HfPtMn [I4mm] was studied in PBEsol+SOC, where its magnetic moment equals 0.00 μB/atom. Within DFT-r2SCAN, URu2Zn [P4/mmm] is found to have a volume of 15.7 Å³/atom. Within r2SCAN+rVV10, Sr2Au2BiSb [P-6m2] is found to have a colour CIELAB (L*) of 78, a colour CIELAB (a*) of -1, a colour CIELAB (b*) of 3 and a colour CIELAB (C*) of 3. The (20-1) surface of Ru2OBr2Cl4 [Cm] was studied in r2SCAN+rVV10 (remark: may be polar), where its surface energy equals 0.16 J/m2.